Computed values

FeGe4As (P3m1)
functional: r²SCAN
rigidity modulus: 32 GPa
Young's modulus: 84 GPa

Sc4ZnIn3 (P4/mmm)
functional: r²SCAN
rigidity modulus: 37.2 GPa
Young's modulus: 95.6 GPa
lateral contraction ratio ν: 0.28
crystallographic density Dx: 5.73 g/cc
K: 74.0 GPa
A^U: 3.0

Hg2ZnSe2I2 (C2)
functional: r²SCAN
rigidity modulus: 8 GPa
Young's modulus: 22 GPa

C22H18CoN2O10 (P-1)
functional: r2SCAN+rVV10
rigidity modulus: 12.1 GPa
Young's modulus: 32.4 GPa
lateral contraction ratio ν: 0.34
crystallographic density Dx: 1.86 g/cc
K: 19.2 GPa
A^U: 23

SrYNi2P2 (P63/mmc)
functional: r²SCAN
rigidity modulus: 55.3 GPa
Young's modulus: 141 GPa
lateral contraction ratio ν: 0.27
crystallographic density Dx: 5.39 g/cc
K: 102 GPa
A^U: 0.14

La2YSc (Pmmm)
functional: r²SCAN
rigidity modulus: 19.9 GPa
Young's modulus: 49.9 GPa
lateral contraction ratio ν: 0.25
crystallographic density Dx: 5.19 g/cc
K: 33.4 GPa
A^U: 3.6

Co3Ir (I4/mmm)
functional: r²SCAN
rigidity modulus: 108 GPa
Young's modulus: 280 GPa
lateral contraction ratio ν: 0.30
crystallographic density Dx: 12.8 g/cc
K: 231 GPa
A^U: 0.95

Ca3Pd4Sn2 (C2/m)
functional: r²SCAN
rigidity modulus: 25.7 GPa
Young's modulus: 68.4 GPa
lateral contraction ratio ν: 0.33
crystallographic density Dx: 6.38 g/cc
K: 64.3 GPa
A^U: 0.76

Y9Mg5Ni4 (P4/mmm)
functional: r²SCAN
rigidity modulus: 23.1 GPa
Young's modulus: 60.6 GPa
lateral contraction ratio ν: 0.31
crystallographic density Dx: 4.40 g/cc
K: 53.6 GPa
A^U: 0.65

Hf4Ni5Sn4 (P-43m)
functional: r²SCAN
rigidity modulus: 75 GPa
Young's modulus: 193 GPa

Ca4Ag3In (R-3m)
functional: r²SCAN
rigidity modulus: 21.9 GPa
Young's modulus: 55.6 GPa
lateral contraction ratio ν: 0.27
crystallographic density Dx: 4.81 g/cc
K: 40.4 GPa
A^U: 0.34

In2Sn2Te5 (C2/m)
functional: r2SCAN+rVV10
rigidity modulus: 10.8 GPa
Young's modulus: 28.2 GPa
lateral contraction ratio ν: 0.31
crystallographic density Dx: 5.68 g/cc
K: 20.3 GPa
A^U: 1.7